Q: What does r²SCAN give for tetragonal zirconium ruthenium silicide (ZrRu2Si2) in I4/mmm?
A: The unit-cell volume (Z = 2) is 155.1 Å³.

Q: What does vdW-DF2 give for wurtzite InN in P63mc?
A: The unit cell volume is 68.52 Å³ and the number of atoms in the cell is 4.

Task: estimate the GGA-PBEsol result for trigonal indium gold antimonide (In2AuSb3) in P-3m1.
Answer: volume of the unit cell (Z = 1) 155.9 Å³ and volume per atom 25.99 Å³

Q: What does r²SCAN+D3(BJ) give for trigonal Ti3S2Se4 in P3m1?
A: The unit cell volume is 188.2 Å³ and the number of atoms in the cell is 9.

Task: estimate the r²SCAN result for C15 ZrFe2 in Fd-3m.
Answer: cell volume V 358.1 Å³ and number of atoms in the cell 24

Task: estimate the PET-OMat-S (machine-learned potential) result for Bi2Os2O7 pyrochlore.
Answer: volume of the conventional unit cell (88 atoms) 1145 Å³ and volume per atom 13.01 Å³

Task: estimate the LDA result for In2AsAlSb4 in Pm.
Answer: cell volume V 253.4 Å³, number of atoms in the cell 8 and volume per atom 31.67 Å³

Task: estimate the SevenNet-0 (machine-learned potential) result for tetragonal strontium hafnium titanium oxide (Sr2HfTiO6) in P4/mcc.
Answer: unit cell volume 262.2 Å³ and number of formula units Z 2